Q: What does optB88-vdW give for WC-type HfS?
A: The unit-cell volume (2 atoms) is 34.55 Å³ and the volume per atom is 17.27 Å³.

Task: estimate the PET-OMat-S+D3(BJ) (machine-learned potential) result for Cd3HgSeTe3 in Cm.
Answer: unit-cell volume 532.3 Å³ and number of formula units Z 2

Task: estimate the DFT-r2SCAN result for the Hf-Ga compound HfGa in No. 62.
Answer: unit-cell volume (8 atoms) 147.7 Å³ and volume per atom 18.46 Å³

Q: What does MACE-MPA-0 (machine-learned potential) give for GaAl2As3 in Imm2?
A: The unit-cell volume is 281.8 Å³ and the number of atoms in the cell is 12.